Calculated properties

At the r2SCAN+rVV10 level, SrMg5As4 (space group P2/m, no. 10) shows a unit cell volume (Z = 2) of 482.8 Å³.
According to r2SCAN meta-GGA, Hf3RhPd2Al3 (space group P-62m, no. 189) has a unit cell volume (9 atoms) of 154.8 Å³.
According to Stillinger-Weber (force field), Hg2SeS (space group Cmmm, no. 65) has a unit cell volume of 458.5 Å³, a number of formula units Z of 4 and a volume per atom of 28.66 Å³.
At the DFT (PBEsol) level, MnAgIn2Se3S (space group Cm, no. 8) shows a conventional cell volume (16 atoms) of 418.0 Å³.
According to r2SCAN+D3(BJ)-ATM, InTe (space group P63/mmc) has a unit-cell volume of 290.6 Å³ and a number of formula units Z of 4.
According to PET-OMat-S (machine-learned potential), C15 CaPt2 (space group Fd-3m, no. 227) has a volume of the unit cell (Z = 8) of 457.7 Å³.
According to r2SCAN meta-GGA, Hf2TiN4 (space group I-42d, no. 122) has a cell volume (Z = 4) of 292.6 Å³.
At the SCAN+rVV10 level, ZrSn2S2Se4 (space group P3m1, no. 156) shows a cell volume V (9 atoms) of 226.3 Å³.
At the DFT (PBEsol) level, barium digermanide (BaGe2) (space group P-3m1, no. 164) shows a volume of the unit cell of 81.59 Å³ and a number of formula units Z of 1.
At the PET-OMAD-S (machine-learned potential) level, CsRbLi4I6 (space group C2/m, no. 12) shows a cell volume of 832.8 Å³ and a number of atoms in the cell of 24.
According to BLYP, Al13C2 (space group R-3m, no. 166) has a conventional cell volume (hexagonal axes) of 969.2 Å³ and a number of formula units Z of 3.
According to DFT (PBE), niobium phosphide (NbP) (space group P-6m2, no. 187) has a cell volume V (2 atoms) of 32.31 Å³.
At the DFT (PBE) level, Sr2SnNbO6 (space group P4/mmm, no. 123) shows a unit cell volume (Z = 1) of 138.9 Å³ and a volume per atom of 13.89 Å³.
According to r2SCAN meta-GGA, In7As3Bi4 (space group R3m, no. 160) has a cell volume V (hexagonal axes) of 1429 Å³ and a number of atoms in the cell of 42.
According to r2SCAN+rVV10, NpBr6Cl (space group C2/m, no. 12) has a cell volume of 611.2 Å³ and a number of formula units Z of 2.
At the SCAN+rVV10 level, K2CaCdBi2 (space group P-4m2, no. 115) shows a volume of the conventional unit cell of 212.0 Å³ and a number of formula units Z of 1.
At the r2SCAN meta-GGA level, TiRuAl2 (space group P4/mmm, no. 123) shows a volume of the conventional unit cell of 59.30 Å³ and a number of atoms in the cell of 4.
At the DFT (PBE) level, Ni2PdCl6 (space group P2/c, no. 13) shows a unit cell volume (Z = 2) of 442.1 Å³.
According to PET-MAD-S 1.6 (machine-learned potential), SnSiC2 (space group R3m, no. 160) has a cell volume V (hexagonal axes) of 158.1 Å³ and a number of formula units Z of 3.
At the r2SCAN meta-GGA level, Ta2MoFe6 (space group I41/amd, no. 141) shows a unit cell volume of 480.2 Å³, a number of formula units Z of 4 and a volume per atom of 13.34 Å³.
According to r2SCAN meta-GGA, Ba2CuIn3 (space group Cm) has a unit-cell volume of 362.2 Å³ and a number of atoms in the cell of 12.
At the HSE06 hybrid DFT level, Cu2Zn2SiS2Cl2 (space group I-4m2, no. 119) shows a cell volume V of 739.8 Å³ and a number of atoms in the cell of 36.
At the DFT-LDA level, Zr7N8 (space group Fmm2, no. 42) shows a volume of the conventional unit cell of 2930 Å³ and a number of atoms in the cell of 240.
According to PET-OMat-S (machine-learned potential), AgFeSnSe4 (space group Imma, no. 74) has a cell volume of 644.1 Å³ and a number of formula units Z of 4.